First-principles data

We ran r2SCAN meta-GGA on Ba3CdSb2O9 [P-3m1, #164] and found that its ΔH_f is -2.3 eV atom⁻¹.
We ran r2SCAN meta-GGA on NiPd3Ga [C2/m, #12] and found that its ΔH_f is -0.3 eV atom⁻¹.